Calculated properties

crystal	space group	method	result
hexagonal La3CuIn3Ge2	P-62m, No. 189	r2SCAN	mean atoms-in-molecules (AIM) charge on La 1.38 e; mean atoms-in-molecules (AIM) charge on Cu -0.61 e; mean atoms-in-molecules (AIM) charge on In -0.28 e; mean atoms-in-molecules (AIM) charge on Ge -1.34 e
EuNiGe	P21/c	r2SCAN	mean atoms-in-molecules (AIM) charge on Eu 1.29 e; mean atoms-in-molecules (AIM) charge on Ni -0.58 e; mean atoms-in-molecules (AIM) charge on Ge -0.71 e
Sr3Fe2TiO9	P4/mmm	r2SCAN+U	mean atoms-in-molecules (AIM) charge on Sr 1.63 e; mean atoms-in-molecules (AIM) charge on Fe 1.97 e; mean atoms-in-molecules (AIM) charge on Ti 2.37 e; mean atoms-in-molecules (AIM) charge on O -1.24 e
tetragonal VCrMn	P4mm, No. 99	r2SCAN	mean atoms-in-molecules (AIM) charge on V 0.56 e; mean atoms-in-molecules (AIM) charge on Cr -0.05 e; mean atoms-in-molecules (AIM) charge on Mn -0.50 e
hexagonal La5Sb3	P6_3/mcm, No. 193	r2SCAN+rVV10	mean atoms-in-molecules (AIM) charge on La 1.10 e; mean atoms-in-molecules (AIM) charge on Sb -1.76 e
orthorhombic KTlHgSe2	Pccm, No. 49	r2SCAN+rVV10	mean atoms-in-molecules (AIM) charge on K 0.81 e; mean atoms-in-molecules (AIM) charge on Tl 0.52 e; mean atoms-in-molecules (AIM) charge on Hg 0.23 e; mean atoms-in-molecules (AIM) charge on Se -0.78 e
orthorhombic PbS3O10	Pbcn, No. 60	r2SCAN	mean atoms-in-molecules (AIM) charge on Pb 1.69 e; mean atoms-in-molecules (AIM) charge on S 3.96 e; mean atoms-in-molecules (AIM) charge on O -1.36 e
monoclinic ScPd8Ga2	C2/m, No. 12	r2SCAN	mean atoms-in-molecules (AIM) charge on Sc 1.67 e; mean atoms-in-molecules (AIM) charge on Pd -0.38 e; mean atoms-in-molecules (AIM) charge on Ga 0.68 e
Ca2SnO4	Imma	r2SCAN	mean atoms-in-molecules (AIM) charge on Ca 1.58 e; mean atoms-in-molecules (AIM) charge on Sn 2.49 e; mean atoms-in-molecules (AIM) charge on O -1.41 e
Mg2Rh5GeB2	P4/mbm	r2SCAN	mean atoms-in-molecules (AIM) charge on Mg 1.64 e; mean atoms-in-molecules (AIM) charge on Rh -0.69 e; mean atoms-in-molecules (AIM) charge on Ge 0.30 e; mean atoms-in-molecules (AIM) charge on B -0.05 e
monoclinic Y6PS5	C2/m, No. 12	r2SCAN	mean atoms-in-molecules (AIM) charge on Y 1.75 e; mean atoms-in-molecules (AIM) charge on P -2.18 e; mean atoms-in-molecules (AIM) charge on S -1.67 e
tetragonal Zr2FeGe2	P4/mbm, No. 127	r2SCAN	mean atoms-in-molecules (AIM) charge on Zr 1.40 e; mean atoms-in-molecules (AIM) charge on Fe -0.14 e; mean atoms-in-molecules (AIM) charge on Ge -1.33 e